crystal & space group & method & result & observed \\
\hline
tetragonal Au$_{3}$Mg$_{4}$Ge & P4/mmm & r²SCAN & shear modulus G 24.9 GPa; Young's modulus 67.7 GPa; transverse contraction ratio 0.36; ρ$_{calc}$ 8.83 g cm⁻³; B 81.0 GPa; universal anisotropy index A^U 1.6 & - \\
tetragonal Ni$_{2}$NaSi$_{2}$ & I4/mmm & r²SCAN & shear modulus G 38.6 GPa; Young's modulus 103 GPa & - \\
trigonal Bi$_{2}$Te & P-3m1 & r2SCAN+D4 & shear modulus G 23 GPa; Young's modulus 57 GPa & - \\
TlMoF4 & C2/c & r2SCAN+U & shear modulus G 16 GPa; Young's modulus 41 GPa & - \\
tetragonal CoCdMg$_{30}$O$_{32}$ & P4/mmm & r2SCAN+U & shear modulus G 127 GPa; Young's modulus 304 GPa & - \\
hexagonal CaTe (calcium telluride) & P6$_{3}$/mmc & r²SCAN & shear modulus G 26 GPa; Young's modulus 64 GPa & - \\
MgTi3N4 & Pm-3m & GGA-PBEsol & shear modulus G 205 GPa; Young's modulus 491 GPa & - \\
orthorhombic Cr$_{2}$Nb$_{4}$Si$_{5}$ & Ibam & r²SCAN & shear modulus G 118 GPa; Young's modulus 288 GPa; transverse contraction ratio 0.22; ρ$_{calc}$ 6.42 g cm⁻³; B 172 GPa; universal anisotropy index A^U 0.08 & density = 6.41 g/cm³ (Si5V6 type, X-ray density, X-ray diffraction) \\
tetragonal Fe$_{4}$Ta$_{4}$Si$_{7}$ & I4/mmm & r²SCAN & shear modulus G 132 GPa; Young's modulus 326 GPa & - \\
orthorhombic In$_{6}$PtRh$_{5}$ & Cmmm & r²SCAN & shear modulus G 63.2 GPa; Young's modulus 169 GPa; transverse contraction ratio 0.33; ρ$_{calc}$ 11.6 g cm⁻³; B 170 GPa; universal anisotropy index A^U 0.79 & - \\
monoclinic Sb$_{4}$O$_{5}$F$_{2}$ & P2$_{1}$/c & r2SCAN+rVV10 & shear modulus G 13.9 GPa; Young's modulus 35.1 GPa; transverse contraction ratio 0.26; ρ$_{calc}$ 5.18 g cm⁻³; B 17.0 GPa; universal anisotropy index A^U 12 & - \\
orthorhombic IrUGe$_{2}$ & Immm & r²SCAN & shear modulus G 59 GPa; Young's modulus 154 GPa & - \\
cubic CuIrSc$_{2}$ & Fm-3m & r²SCAN & shear modulus G 48.0 GPa; Young's modulus 129 GPa; transverse contraction ratio 0.34; ρ$_{calc}$ 8.58 g cm⁻³; B 136 GPa; universal anisotropy index A^U 0.55 & - \\
orthorhombic AlPO$_{4}$ (aluminium phosphate) & Cmmm & r²SCAN & shear modulus G 194 GPa; Young's modulus 467 GPa & AlPO4 (berlinite, P3121): shear modulus = 33 GPa (single crystal, 298 K, isotropic average) \\
triclinic Ti$_{3}$GaO$_{8}$ & P-1 & r2SCAN+U & shear modulus G 53 GPa; Young's modulus 143 GPa & - \\
orthorhombic CuPSe & Pnma & GGA-PBEsol & shear modulus G 27 GPa; Young's modulus 74 GPa & - \\
orthorhombic Eu$_{3}$Ge$_{5}$ & Cmcm & r²SCAN & shear modulus G 38.0 GPa; Young's modulus 91.5 GPa; transverse contraction ratio 0.20; ρ$_{calc}$ 7.30 g cm⁻³; B 51.5 GPa; universal anisotropy index A^U 0.06 & - \\
cubic AlCrVGe & F-43m & r²SCAN & shear modulus G 29 GPa; Young's modulus 80 GPa & - \\
monoclinic Ga$_{4}$Y$_{3}$Si$_{2}$ & C2/m & r²SCAN & shear modulus G 65.3 GPa; Young's modulus 158 GPa; transverse contraction ratio 0.21; ρ$_{calc}$ 5.56 g cm⁻³; B 86.8 GPa; universal anisotropy index A^U 0.19 & - \\
triclinic Bi$_{7}$O$_{20}$S$_{3}$ & P1 & r²SCAN & shear modulus G 39 GPa; Young's modulus 103 GPa & - \\
tetragonal Al$_{3}$Mn & I4/mmm & r²SCAN & shear modulus G 72.3 GPa; Young's modulus 166 GPa; transverse contraction ratio 0.15; ρ$_{calc}$ 3.92 g cm⁻³; B 79.5 GPa; universal anisotropy index A^U 0.12 & Al3Mn (phase not stated): density = 3.896 g/cm³ (X-ray) \\
monoclinic WTi & P2$_{1}$/m & r²SCAN & shear modulus G 68.9 GPa; Young's modulus 185 GPa; transverse contraction ratio 0.34; ρ$_{calc}$ 11.9 g cm⁻³; B 199 GPa; universal anisotropy index A^U 0.19 & - \\
monoclinic Sn$_{2}$Mg$_{3}$Sr & C2/m & r²SCAN & shear modulus G 21.8 GPa; Young's modulus 55.2 GPa; transverse contraction ratio 0.27; ρ$_{calc}$ 4.01 g cm⁻³; B 39.2 GPa; universal anisotropy index A^U 0.48 & - \\
trigonal Ga$_{2}$V$_{3}$NbC$_{2}$ & P3m1 & r²SCAN & shear modulus G 123 GPa; Young's modulus 302 GPa; transverse contraction ratio 0.23; ρ$_{calc}$ 6.80 g cm⁻³; B 186 GPa; universal anisotropy index A^U 0.20 & - \\